Simulation summary

r²SCAN run on eitelite Na2Mg(CO3)2 finished: cell volume V (hexagonal axes) = 341.9 Å³, number of atoms in the cell = 33
r²SCAN run on Ga4 O7 Sr1 [C2/c] finished: cell volume V = 683.1 Å³, number of atoms in the cell = 48
r²SCAN run on Mn3 Rh1 Sc2 [Cmcm] finished: cell volume V = 395.8 Å³, number of formula units Z = 4
GGA-PBEsol run on Pb5 S2 Te3 [I4/mmm] finished: unit cell volume = 610.5 Å³, number of formula units Z = 2
GGA-PBEsol run on rock-salt NdN finished: volume of the unit cell = 133.2 Å³, number of atoms in the cell = 8, volume per atom = 16.65 Å³
r2SCAN+rVV10 run on P2 Ru2 Se1 [P21/c] finished: volume of the unit cell = 610.4 Å³, number of atoms in the cell = 40, volume per atom = 15.26 Å³
revPBE run on tremolite (Ca2Mg5Si8O22(OH)2) finished: volume of the unit cell (Z = 2) = 975.0 Å³
LDA run on Hg1 Mg1 Se2 [Pmn21] finished: volume of the unit cell = 195.0 Å³, number of atoms in the cell = 8
r²SCAN run on Rh3 Sn5 Y2 [Cmc21] finished: volume of the unit cell = 840.8 Å³, number of formula units Z = 4
r²SCAN run on CaWO4 [P2/c] finished: volume of the unit cell = 152.6 Å³, number of formula units Z = 2
PBE+D3(BJ) run on Hf3 Se8 Zr1 [P2/m] finished: unit-cell volume = 291.3 Å³, number of atoms in the cell = 12
r2SCANh run on Fe1 O1 [C2/c] finished: unit-cell volume (Z = 4) = 80.24 Å³, volume per atom = 10.03 Å³
r²SCAN run on CsLaCdTe3 [R3m] finished: unit cell volume (hexagonal axes) = 738.2 Å³, number of formula units Z = 3, volume per atom = 41.01 Å³
r²SCAN run on Al4 Au3 Y2 Zn1 [P-4m2] finished: unit cell volume = 191.8 Å³, number of atoms in the cell = 10, volume per atom = 19.18 Å³
r²SCAN run on Al1 In5 Sb6 [Pmm2] finished: unit-cell volume = 409.8 Å³, number of atoms in the cell = 12
r²SCAN run on Be1 Cu1 Pt5 [P4/mmm] finished: volume of the conventional unit cell = 99.05 Å³, number of atoms in the cell = 7, volume per atom = 14.15 Å³